Calculated properties

Y₂MnSnO₆ [R3]
functional: r²SCAN+U and HSE06
optical permittivity ε_opt: 3.86
ionic dielectric constant ε_ion: 9.81
refr. index: 1.96
linear birefringence: 0.044
below-bandgap Fresnel reflectance: 0.106
αe: 15.3 Å³ per formula unit

Nd₄S₃Br₆ [C2/c]
functional: HSE06
optical permittivity ε_opt: 4.81
refr. index: 2.19
linear birefringence: 0.093
below-bandgap Fresnel reflectance: 0.140
αe: 48.0 Å³ per formula unit

La₂CuTiO₆ [P2₁/c]
functional: HSE06
optical permittivity ε_opt: 4.94
refr. index: 2.22
linear birefringence: 0.044
below-bandgap Fresnel reflectance: 0.144
αe: 16.7 Å³ per formula unit

ScTiO₃ [R3̄]
functional: r²SCAN+U and HSE06
remark: has imaginary modes
optical permittivity ε_opt: 4.97
refr. index: 2.23
linear birefringence: 0.072
below-bandgap Fresnel reflectance: 0.145
αe: 7.62 Å³ per formula unit
highest LO frequency of the IR-active modes: 725 cm^-1

Dy2Cu(SO4)2(TeO3)2 [P-1]
functional: r²SCAN and HSE06
optical permittivity ε_opt: 3.31
ionic dielectric constant ε_ion: 5.86
refr. index: 1.82
linear birefringence: 0.116
below-bandgap Fresnel reflectance: 0.084
αe: 29.0 Å³ per formula unit

CoGaCrO₄ [P4₁22]
functional: r²SCAN+U and HSE06
optical permittivity ε_opt: 4.23
ionic dielectric constant ε_ion: 5.89
refr. index: 2.06
linear birefringence: 0.006
below-bandgap Fresnel reflectance: 0.120
αe: 9.05 Å³ per formula unit

Si₂Se [Cmcm]
functional: HSE06
optical permittivity ε_opt: 7.91
refr. index: 2.81
linear birefringence: 0.378
below-bandgap Fresnel reflectance: 0.226
αe: 11.4 Å³ per formula unit

MgZnS2 [P-4m2]
functional: r2SCAN
optical permittivity ε_opt: 4.53
ionic dielectric constant ε_ion: 2.88
refr. index: 2.13
linear birefringence: 0.030
below-bandgap Fresnel reflectance: 0.130
αe: 10.9 Å³ per formula unit

TaMoO₄ [I4₁md]
functional: r²SCAN+U and HSE06
optical permittivity ε_opt: 8.24
ionic dielectric constant ε_ion: 37.1
refr. index: 2.87
linear birefringence: 0.402
below-bandgap Fresnel reflectance: 0.234
αe: 11.8 Å³ per formula unit

PbCl2-type BaBrCl
functional: r²SCAN and r²SCAN+rVV10
optical permittivity ε_opt: 3.19
ionic dielectric constant ε_ion: 7.15
refr. index: 1.79
linear birefringence: 0.008
below-bandgap Fresnel reflectance: 0.080
αe: 9.77 Å³ per formula unit

Ta₃AsP₆O₂₄ [R3]
functional: HSE06
optical permittivity ε_opt: 3.07
refr. index: 1.75
linear birefringence: 0.025
below-bandgap Fresnel reflectance: 0.074
αe: 47.0 Å³ per formula unit

SrGe₂F₆ [C2/m]
functional: r²SCAN and r²SCAN+rVV10
optical permittivity ε_opt: 2.60
ionic dielectric constant ε_ion: 4.42
refr. index: 1.61
linear birefringence: 0.150
below-bandgap Fresnel reflectance: 0.055
αe: 12.0 Å³ per formula unit